First-principles data

DFT (r2SCAN) predicts that CuAgZnGa (space group P4mm) has a principal EFG component V_zz at the Cu site of 1.08 ×10²¹ V/m², an asymmetry parameter of the electric field gradient at Cu of 0.00, a Cu quadrupolar coupling constant C_Q (absolute value) of 5.74 MHz, a highest pure quadrupole resonance frequency of copper of 2.87 MHz, a principal EFG component V_zz at the Ag site of 2.59 ×10²¹ V/m² and an asymmetry parameter of the electric field gradient at Ag of 0.00. r2SCAN+rVV10 predicts that CH6O8P2Pu (space group P21/c) has a principal EFG component V_zz at the C site of -0.34 ×10²¹ V/m² and an asymmetry parameter of the electric field gradient at C of 0.27. DFT (r2SCAN) predicts that ZrGa2Al6 (space group C2/m) has a principal EFG component V_zz at the Zr site of -4.95 ×10²¹ V/m², an asymmetry parameter of the electric field gradient at Zr of 0.15, a Zr quadrupolar coupling constant C_Q (absolute value) of 21.1 MHz, a highest pure quadrupole resonance frequency of zirconium of 6.30 MHz, a principal EFG component V_zz at the Ga site of 6.20 ×10²¹ V/m² and an asymmetry parameter of the electric field gradient at Ga of 0.29. r2SCAN+rVV10 predicts that Se2Br2 (space group Aea2) has a principal EFG component V_zz at the Se site of -61.1 ×10²¹ V/m², an asymmetry parameter of the electric field gradient at Se of 0.54, a principal EFG component V_zz at the Br site of 68.6 ×10²¹ V/m², an asymmetry parameter of the electric field gradient at Br of 0.14, a Br quadrupolar coupling constant C_Q (absolute value) of 512 MHz and a highest pure quadrupole resonance frequency of bromine of 257 MHz. DFT (r2SCAN) predicts that Ti4PdIn5 (space group P4/mmm) has a principal EFG component V_zz at the Pd site of 5.67 ×10²¹ V/m², an asymmetry parameter of the electric field gradient at Pd of 0.00, a Pd quadrupolar coupling constant C_Q (absolute value) of 90.6 MHz and a highest pure quadrupole resonance frequency of palladium of 27.2 MHz. r2SCAN+rVV10 gives La3PtBi (space group Pnma) a principal EFG component V_zz at the Bi site of 9.31 ×10²¹ V/m², an asymmetry parameter of the electric field gradient at Bi of 0.26, a Bi quadrupolar coupling constant C_Q (absolute value) of 95.0 MHz and a highest pure quadrupole resonance frequency of bismuth of 15.7 MHz. DFT (r2SCAN) gives Hf2Ni9Te (space group P4/mmm) a principal EFG component V_zz at the Hf site of 1.66 ×10²¹ V/m², an asymmetry parameter of the electric field gradient at Hf of 0.00, a Hf quadrupolar coupling constant C_Q (absolute value) of 135 MHz, a highest pure quadrupole resonance frequency of hafnium of 28.9 MHz, a principal EFG component V_zz at the Te site of 4.80 ×10²¹ V/m² and an asymmetry parameter of the electric field gradient at Te of 0.00. DFT (r2SCAN) gives Ca2ZnAsP (space group Cmc21) a principal EFG component V_zz at the Zn site of 2.77 ×10²¹ V/m², an asymmetry parameter of the electric field gradient at Zn of 0.63, a Zn quadrupolar coupling constant C_Q (absolute value) of 8.17 MHz, a highest pure quadrupole resonance frequency of zinc of 2.30 MHz, a principal EFG component V_zz at the As site of -10.5 ×10²¹ V/m² and an asymmetry parameter of the electric field gradient at As of 0.35. DFT (r2SCAN) predicts that TiTa4B6 (space group Cmmm) has a principal EFG component V_zz at the Ti site of -1.95 ×10²¹ V/m², an asymmetry parameter of the electric field gradient at Ti of 0.90, a Ti quadrupolar coupling constant C_Q (absolute value) of 11.7 MHz and a highest pure quadrupole resonance frequency of titanium of 2.28 MHz. DFT (r2SCAN) predicts that PdNb3S6 (space group R-3) has a principal EFG component V_zz at the S site of 4.37 ×10²¹ V/m², an asymmetry parameter of the electric field gradient at S of 0.10, a S quadrupolar coupling constant C_Q (absolute value) of 7.34 MHz and a highest pure quadrupole resonance frequency of sulfur of 3.68 MHz. DFT (r2SCAN) gives FeRhSi (space group P4/nmm) a principal EFG component V_zz at the Fe site of 4.62 ×10²¹ V/m², an asymmetry parameter of the electric field gradient at Fe of 0.00, a principal EFG component V_zz at the Rh site of -2.54 ×10²¹ V/m², an asymmetry parameter of the electric field gradient at Rh of 0.00, a principal EFG component V_zz at the Si site of -1.58 ×10²¹ V/m² and an asymmetry parameter of the electric field gradient at Si of 0.00. DFT (r2SCAN) predicts that MgAuZn4 (space group F-43m) has a principal EFG component V_zz at the Mg site of 0.00 ×10²¹ V/m², a principal EFG component V_zz at the Au site of 0.00 ×10²¹ V/m², a principal EFG component V_zz at the Zn site of -3.46 ×10²¹ V/m², an asymmetry parameter of the electric field gradient at Zn of 0.00, a Zn quadrupolar coupling constant C_Q (absolute value) of 10.2 MHz and a highest pure quadrupole resonance frequency of zinc of 3.07 MHz. DFT (r2SCAN) gives Ba3Ag2Zn4 (space group C2/m) a principal EFG component V_zz at the Ag site of 10.7 ×10²¹ V/m² and an asymmetry parameter of the electric field gradient at Ag of 0.02. DFT (r2SCAN) predicts that Zr2Ni6Zn (space group C2/m) has a principal EFG component V_zz at the Zr site of 4.23 ×10²¹ V/m², an asymmetry parameter of the electric field gradient at Zr of 0.43, a Zr quadrupolar coupling constant C_Q (absolute value) of 18.0 MHz, a highest pure quadrupole resonance frequency of zirconium of 5.23 MHz, a principal EFG component V_zz at the Zn site of -4.16 ×10²¹ V/m² and an asymmetry parameter of the electric field gradient at Zn of 0.68. r2SCAN+rVV10 gives C4H7ClN2Na2O4S (space group Imma) a principal EFG component V_zz at the Cl site of 2.03 ×10²¹ V/m², an asymmetry parameter of the electric field gradient at Cl of 0.10, a Cl quadrupolar coupling constant C_Q (absolute value) of 4.02 MHz and a highest pure quadrupole resonance frequency of chlorine of 2.01 MHz. DFT (r2SCAN) gives YScSi2O7 (space group C2) a principal EFG component V_zz at the Y site of 13.4 ×10²¹ V/m², an asymmetry parameter of the electric field gradient at Y of 0.56, a principal EFG component V_zz at the Sc site of -2.80 ×10²¹ V/m², an asymmetry parameter of the electric field gradient at Sc of 0.81, a Sc quadrupolar coupling constant C_Q (absolute value) of 14.9 MHz and a highest pure quadrupole resonance frequency of scandium of 2.96 MHz. r2SCAN+rVV10 gives MgCdSnCl6 (space group P-31c) a principal EFG component V_zz at the Mg site of 0.012 ×10²¹ V/m², an asymmetry parameter of the electric field gradient at Mg of 0.00, a Mg quadrupolar coupling constant C_Q (absolute value) of 0.057 MHz, a highest pure quadrupole resonance frequency of magnesium of 0.017 MHz, a principal EFG component V_zz at the Cd site of 1.23 ×10²¹ V/m² and an asymmetry parameter of the electric field gradient at Cd of 0.00. DFT (r2SCAN) gives SrCaZnP2 (space group Cmc21) a principal EFG component V_zz at the Sr site of 3.71 ×10²¹ V/m², an asymmetry parameter of the electric field gradient at Sr of 0.84, a Sr quadrupolar coupling constant C_Q (absolute value) of 27.4 MHz, a highest pure quadrupole resonance frequency of strontium of 4.29 MHz, a principal EFG component V_zz at the Ca site of 2.90 ×10²¹ V/m² and an asymmetry parameter of the electric field gradient at Ca of 0.00. r2SCAN+rVV10 predicts that Cu2CdGeTeSe3 (space group Cm) has a principal EFG component V_zz at the Ge site of -1.43 ×10²¹ V/m², an asymmetry parameter of the electric field gradient at Ge of 0.38, a Ge quadrupolar coupling constant C_Q (absolute value) of 6.77 MHz, a highest pure quadrupole resonance frequency of germanium of 1.12 MHz, a principal EFG component V_zz at the Te site of 44.7 ×10²¹ V/m² and an asymmetry parameter of the electric field gradient at Te of 0.36. r2SCAN+rVV10 predicts that Ba8As5F (space group I-4) has a principal EFG component V_zz at the F site of -0.25 ×10²¹ V/m² and an asymmetry parameter of the electric field gradient at F of 0.00. DFT (r2SCAN) predicts that Tl4CaU3O12 (space group Im-3m) has a principal EFG component V_zz at the Tl site of 3.06 ×10²¹ V/m², an asymmetry parameter of the electric field gradient at Tl of 0.00, a principal EFG component V_zz at the Ca site of 0.00 ×10²¹ V/m², a principal EFG component V_zz at the U site of 29.6 ×10²¹ V/m² and an asymmetry parameter of the electric field gradient at U of 0.00. DFT (r2SCAN) predicts that Pd2PtAg2Au2 (space group C2/m) has a principal EFG component V_zz at the Pd site of 1.34 ×10²¹ V/m², a Pd quadrupolar coupling constant C_Q (absolute value) of 21.3 MHz, a highest pure quadrupole resonance frequency of palladium of 6.30 MHz, a principal EFG component V_zz at the Ag site of 1.60 ×10²¹ V/m² and an asymmetry parameter of the electric field gradient at Ag of 0.52. DFT (r2SCAN) gives Sc8C3ON3 (space group R-3m) a principal EFG component V_zz at the N site of -0.95 ×10²¹ V/m², an asymmetry parameter of the electric field gradient at N of 0.08, a N quadrupolar coupling constant C_Q (absolute value) of 0.469 MHz and a highest pure quadrupole resonance frequency of nitrogen of 0.361 MHz. DFT (r2SCAN) gives Na2Li2SeS (space group P4mm) a principal EFG component V_zz at the Li site of 0.036 ×10²¹ V/m², an asymmetry parameter of the electric field gradient at Li of 0.73, a Li quadrupolar coupling constant C_Q (absolute value) of 0.035 MHz, a highest pure quadrupole resonance frequency of lithium of 0.019 MHz, a principal EFG component V_zz at the Se site of 3.85 ×10²¹ V/m² and an asymmetry parameter of the electric field gradient at Se of 0.00. DFT (r2SCAN) predicts that TlTa(PO4)2 (space group P-3m1) has a principal EFG component V_zz at the Tl site of 7.29 ×10²¹ V/m², an asymmetry parameter of the electric field gradient at Tl of 0.00, a principal EFG component V_zz at the Ta site of 2.20 ×10²¹ V/m², an asymmetry parameter of the electric field gradient at Ta of 0.00, a Ta quadrupolar coupling constant C_Q (absolute value) of 169 MHz and a highest pure quadrupole resonance frequency of tantalum of 36.2 MHz. r2SCAN+rVV10 gives C12H12N2O2S (space group P-1) a principal EFG component V_zz at the S site of 18.0 ×10²¹ V/m², an asymmetry parameter of the electric field gradient at S of 0.81, a S quadrupolar coupling constant C_Q (absolute value) of 30.2 MHz and a highest pure quadrupole resonance frequency of sulfur of 16.7 MHz. DFT (r2SCAN) gives V5CrRu6 (space group Cmmm) a principal EFG component V_zz at the Cr site of -0.74 ×10²¹ V/m², an asymmetry parameter of the electric field gradient at Cr of 0.69, a Cr quadrupolar coupling constant C_Q (absolute value) of 2.67 MHz and a highest pure quadrupole resonance frequency of chromium of 1.44 MHz. r2SCAN+rVV10 gives Cs8As2Se (space group Immm) a principal EFG component V_zz at the As site of -4.25 ×10²¹ V/m², an asymmetry parameter of the electric field gradient at As of 0.11, an As quadrupolar coupling constant C_Q (absolute value) of 31.9 MHz, a highest pure quadrupole resonance frequency of arsenic of 16.0 MHz, a principal EFG component V_zz at the Se site of 5.86 ×10²¹ V/m² and an asymmetry parameter of the electric field gradient at Se of 0.09. r2SCAN+rVV10 predicts that LaMgSb3 (space group Pbcm) has a principal EFG component V_zz at the La site of -5.65 ×10²¹ V/m², an asymmetry parameter of the electric field gradient at La of 0.14, a La quadrupolar coupling constant C_Q (absolute value) of 28.1 MHz, a highest pure quadrupole resonance frequency of lanthanum of 6.01 MHz, a principal EFG component V_zz at the Mg site of -0.37 ×10²¹ V/m² and an asymmetry parameter of the electric field gradient at Mg of 0.84. r2SCAN+rVV10 predicts that NaGeI3 (space group P21/m) has a principal EFG component V_zz at the Na site of -0.153 ×10²¹ V/m², an asymmetry parameter of the electric field gradient at Na of 0.23, a Na quadrupolar coupling constant C_Q (absolute value) of 0.386 MHz, a highest pure quadrupole resonance frequency of sodium of 0.195 MHz, a principal EFG component V_zz at the Ge site of -1.09 ×10²¹ V/m² and an asymmetry parameter of the electric field gradient at Ge of 0.35. DFT (r2SCAN) gives Sc2HfPt3 (space group Immm) a principal EFG component V_zz at the Sc site of -0.81 ×10²¹ V/m², an asymmetry parameter of the electric field gradient at Sc of 0.80, a Sc quadrupolar coupling constant C_Q (absolute value) of 4.29 MHz, a highest pure quadrupole resonance frequency of scandium of 0.857 MHz and an asymmetry parameter of the electric field gradient at Hf of 0.56. DFT (r2SCAN) gives Ti5Si2P2 (space group Cmce) a principal EFG component V_zz at the Si site of 1.88 ×10²¹ V/m², an asymmetry parameter of the electric field gradient at Si of 0.29, a principal EFG component V_zz at the P site of 1.79 ×10²¹ V/m² and an asymmetry parameter of the electric field gradient at P of 0.74.